Simulation summary

* ZnC2S2O6F6 (R-3): r2SCAN+rVV10 G 13.8 GPa, elastic modulus (E) 33.8 GPa, Poisson ratio (ν) 0.22, density 2.88 g/cm^3, bulk modulus B 20.4 GPa, universal anisotropy index A^U 0.69
* HfGa2Al8 (Immm): r²SCAN G 38.9 GPa, elastic modulus (E) 102 GPa, Poisson ratio (ν) 0.31, density 4.62 g/cm^3, bulk modulus B 88.1 GPa, universal anisotropy index A^U 0.47
* Li5ReN4 (Pmmn): r2SCAN+rVV10 E_f -0.81 eV atom⁻¹
* tetragonal CuInGeSe4 (No. 82), conduction-band electrons: r2SCAN with spin–orbit coupling largest ratio of power factor to scattering time at 300 K 4.5 ×10¹⁰ W/(m K² s), largest ratio of power factor to scattering time at 600 K 16 ×10¹⁰ W/(m K² s), largest ratio of power factor to scattering time at 900 K 28 ×10¹⁰ W/(m K² s)